the SiGe(110)–V interface was studied in r2SCAN with HSE06 band edges, where its electron barrier equals 0.61 eV and its hole barrier equals 0.42 eV. Within r2SCAN with HSE06 band edges, Hf2Si on Si(111), with segregated S (remark: this method failed its lab check) is found to have an electron barrier of 0.48 eV and a hole barrier of 0.64 eV. Within r2SCAN+rVV10 with HSE06 band edges, Sn(100)/β-YF3-type YF3(001) is found to have an electron barrier of 4.06 eV. Within r2SCAN+rVV10 with HSE06 band edges, CuAu(101)/rutile-type SnO2(100) is found to have an electron barrier of -0.25 eV.